When Cu3NbTe3S (space group R3m, #160) is calculated with r2SCAN, the lattice thermal conductivity in its best direction at 300 K by the Boltzmann equation in r2SCAN is 5.51 W/(m K).
When Ca6PtAg (space group Amm2, #38) is calculated with PET-OMat-S (machine-learned potential), the volume is 33 Å³/atom.